Simulation summary

Calculations on LiLa2O3H in Immm with WC yield a unit cell volume (14 atoms) of 170.9 Å³.

Calculations on intermetallic Cu3Au3Zn2 in Immm with r²SCAN yield a unit cell volume of 229.0 Å³ and a number of formula units Z of 2.

With HISS, we obtain for Zr2Si (dizirconium silicide) in I4/mcm a unit cell volume (12 atoms) of 230.7 Å³ and a volume per atom of 19.23 Å³.

With GGA-PBEsol, we obtain for ordered In0.25Al0.75As in R3m a unit cell volume (hexagonal axes) of 580.1 Å³ and a number of atoms in the cell of 24.

With GGA-PBEsol, we obtain for FeSi2 (iron disilicide) in P4/mmm a unit cell volume of 36.99 Å³ and a number of atoms in the cell of 3.

Calculations on the rubidium sodium technetium oxide RbNaTcO4 in I-4 with r²SCAN yield a unit cell volume (14 atoms) of 329.3 Å³.

Calculations on the copper cadmium gallium sulfide CuCd2GaS4 in I-42m with PET-OMat-S (machine-learned potential) yield a unit cell volume of 358.6 Å³ and a number of atoms in the cell of 16.

Calculations on Cu2MgSiTe4 in I-42m with GGA-PBEsol yield a unit cell volume of 435.1 Å³, a number of formula units Z of 2 and a volume per atom of 27.19 Å³.

Calculations on intermetallic Lu3Y2Pt2Sn in I-42m with r²SCAN yield a unit cell volume (32 atoms) of 792.0 Å³ and a volume per atom of 24.75 Å³.

With PBE+D3, we obtain for TiB in Pnma a unit cell volume (Z = 4) of 82.32 Å³ and a volume per atom of 10.29 Å³.

Calculations on Sc4SbTe3 in Pmm2 with r²SCAN yield a unit cell volume (8 atoms) of 206.8 Å³ and a volume per atom of 25.85 Å³.

With r²SCAN, we obtain for Sr2AlHO3 in I4mm a unit cell volume of 181.0 Å³, a number of atoms in the cell of 14 and a volume per atom of 12.93 Å³.

With WC, we obtain for the strontium aluminum telluride SrAl2Te4 in I422 a unit cell volume of 451.9 Å³, a number of formula units Z of 2 and a volume per atom of 32.28 Å³.

Calculations on NaFeO6Cl in P312 with LDA+U yield a unit cell volume of 93.14 Å³ and a number of atoms in the cell of 9.

With GGA-PBEsol, we obtain for CaY2C6 in I4/mmm a unit cell volume of 249.5 Å³ and a number of atoms in the cell of 18.

With rev-vdW-DF2, we obtain for BiSeCl in P21/m a unit cell volume of 179.1 Å³ and a number of atoms in the cell of 6.